Computed values

r2SCAN+U+rVV10 gives CrF3 (R-3) a unit-cell volume (hexagonal axes, 24 atoms) of 297.6 Å³.
LAK predicts that Ra2TlTaO6 (Fm-3m) has a unit-cell volume of 637.5 Å³, a number of formula units Z of 4 and a volume per atom of 15.94 Å³.
MACE-MPA-0 (machine-learned potential) gives La4MnFe3Si4 (P-4m2) a unit-cell volume (Z = 1) of 237.7 Å³.
r2SCAN+U gives NaNiMn12Fe3W6O36 (P1) a unit-cell volume of 674.4 Å³, a number of atoms in the cell of 59 and a volume per atom of 11.43 Å³.
revPBE predicts that fluorite-type PtAl2 has a unit-cell volume (12 atoms) of 213.7 Å³.
DFT-LDA predicts that Zn5STe4 (R3m) has a unit-cell volume (hexagonal axes) of 776.9 Å³ and a number of formula units Z of 3.
r2SCAN+rVV10 predicts that half-Heusler TiPdSn (F-43m) has a unit-cell volume (12 atoms) of 232.6 Å³.
r²SCAN gives Sr2Al3Ge (P-6m2) a unit-cell volume of 161.6 Å³ and a number of atoms in the cell of 6.
GGA-PBE gives layered α-LiAlO2 a unit-cell volume (hexagonal axes) of 99.14 Å³ and a number of formula units Z of 3.
r²SCAN predicts that scheelite-type NaYMo2O8 (I-4) has a unit-cell volume of 302.4 Å³, a number of formula units Z of 2 and a volume per atom of 12.60 Å³.
r2SCAN+rVV10 predicts that CaZnO2 (Cmcm) has a unit-cell volume of 195.3 Å³ and a number of formula units Z of 4.
r2SCAN+U gives La4Cu3MoO12 (P21/m) a unit-cell volume (40 atoms) of 597.6 Å³.